DFT results

We ran r2SCAN meta-GGA on NiCo5Se8 (F-43m) and found that its volume of the conventional unit cell is 942.4 Å³, its number of formula units Z is 4 and its volume per atom is 16.83 Å³.

When In3PS3 (Cm) is calculated with r2SCAN meta-GGA, the unit-cell volume is 377.4 Å³ and the number of atoms in the cell is 14.

When Ruddlesden-Popper PbBa2O4 (I4/mmm) is calculated with PET-OMat-S (machine-learned potential), the cell volume V (Z = 2) is 258.5 Å³ and the volume per atom is 18.46 Å³.

We ran DFT (PBEsol) on Ti2GeSi3 (C222) and found that its volume of the unit cell (24 atoms) is 342.2 Å³.

We ran r2SCAN+U on MnO (R-3m) and found that its unit cell volume (hexagonal axes, Z = 18) is 395.6 Å³ and its volume per atom is 10.99 Å³.

We ran r2SCAN meta-GGA on Ga3AuCa3 (C2/m) and found that its cell volume (Z = 4) is 675.4 Å³.

We ran r2SCAN meta-GGA on CsBe4B3O9 (Pnma) and found that its volume of the conventional unit cell is 724.2 Å³ and its number of atoms in the cell is 68.

When KH2PO3Se (Cm) is calculated with DFT (PBEsol), the volume of the unit cell is 235.9 Å³, the number of formula units Z is 2 and the volume per atom is 14.74 Å³.

When Al2SbAs (P-4m2) is calculated with r2SCAN+rVV10, the volume of the unit cell is 103.3 Å³, the number of formula units Z is 1 and the volume per atom is 25.82 Å³.

When Sc2Ir3PdSi4 (P-4m2) is calculated with vdW-DF3-opt2, the unit-cell volume (Z = 1) is 159.5 Å³ and the volume per atom is 15.95 Å³.

We ran r2SCAN meta-GGA on UAcO4 (C2/m) and found that its unit cell volume (Z = 2) is 177.4 Å³ and its volume per atom is 14.78 Å³.

We ran HSE06 hybrid DFT on Rh2Al4O9 (P63/mcm) and found that its volume of the unit cell is 285.0 Å³ and its number of formula units Z is 2.